Calculated properties

DFT-PBEsol gives V4AuAsN2 (P-6m2, No. 187) a volume per atom of 11.7 Å³ per atom.